Calculated properties

## La2O2Te(101) (I4/mmm)/InSe(0001) (P-6m2) heterointerface
r2SCAN+rVV10 with HSE06 band edges results
valence band offset Ev(La2O2Te) − Ev(InSe): 1.31 eV
conduction band offset Ec(La2O2Te) − Ec(InSe): 2.83 eV

## KGeNO (space group Pmmn)
DFT (PBEsol) results
average volume per atom: 12.4 Å3/atom

## (02-21)-oriented ordered DySe0.5S0.5 surface (space group R3m, rhombohedral)
DFT (r2SCAN) results
γ_surf: 1.14 J m⁻²

## Ba2CrO3F (space group P4/nmm, tetragonal)
r2SCAN+U results
pressure coefficient of the band gap dE_g/dP: 34.0 meV/GPa
theoretical hydrostatic deformation potential of the gap (dE_g/dlnV): -3.11 eV
theoretical change in the smallest direct energy gap per unit volumetric strain: -3.10 eV
slope of ln(magnetic moment) vs. ln(volume): 0.14
hydrostatic bulk modulus: 91.6 GPa